DFT results

Calculations on Zr2Al5Si (P4/mmm, #123) with r2SCAN meta-GGA yield a unit cell volume (8 atoms) of 136.3 Å³.
With r²SCAN+D3(BJ)-ATM, we obtain for Rb2H2Te (C2/c, #15) a unit cell volume of 607.9 Å³ and a number of formula units Z of 4.
Calculations on TiMo2Si3C6 (P3m1, #156) with MACE-MPA-0 (machine-learned potential) yield a unit cell volume of 140.3 Å³, a number of formula units Z of 1 and a volume per atom of 11.69 Å³.
Calculations on SnMg2S3 (P3m1, #156) with HSE06 hybrid DFT yield a unit cell volume of 154.8 Å³, a number of formula units Z of 1 and a volume per atom of 25.79 Å³.
With r²SCAN+U, we obtain for UO2 (Cmc2_1, #36) a unit cell volume of 166.0 Å³ and a number of formula units Z of 4.
With GFN1-xTB (tight binding), we obtain for In6SbAs5 (P3m1, #156) a unit cell volume of 350.2 Å³ and a number of atoms in the cell of 12.
With r2SCAN meta-GGA, we obtain for Y3Cu4Si2 (C2/m, #12) a unit cell volume of 332.3 Å³, a number of formula units Z of 2 and a volume per atom of 18.46 Å³.
Calculations on Y2MgPtO6 (P2_1/c, #14) with r2SCAN meta-GGA yield a unit cell volume of 229.8 Å³ and a number of formula units Z of 2.
Calculations on SrCaAlNbO6 (F-43m, #216) with vdW-DF-cx yield a unit cell volume (Z = 4) of 465.0 Å³ and a volume per atom of 11.62 Å³.
With DFT-LDA, we obtain for PbZnS2 (R-3m, #166) a unit cell volume (hexagonal axes, 12 atoms) of 240.0 Å³ and a volume per atom of 20.00 Å³.
Calculations on ordered In0.25Ga0.75As0.75P0.25 (Pmn2_1, #31) with r²SCAN+rVV10 yield a unit cell volume of 370.1 Å³ and a number of atoms in the cell of 16.
Calculations on K3TaPoSe3 (R3m, #160) with r²SCAN+rVV10 yield a unit cell volume (hexagonal axes) of 813.8 Å³ and a number of formula units Z of 3.
Calculations on NaLaTe2O8 (I-4, #82) with HSE06 hybrid DFT yield a unit cell volume of 338.4 Å³, a number of atoms in the cell of 24 and a volume per atom of 14.10 Å³.
With DFT-LDA, we obtain for CoRh2In (Fm-3m, #225) a unit cell volume of 224.4 Å³, a number of formula units Z of 4 and a volume per atom of 14.02 Å³.
Calculations on TaH2 (Fm-3m) with r2SCAN meta-GGA yield a unit cell volume (12 atoms) of 91.80 Å³.
With DFT (PBEsol), we obtain for In2ZrCl6 (C2/m, #12) a unit cell volume (Z = 2) of 494.8 Å³.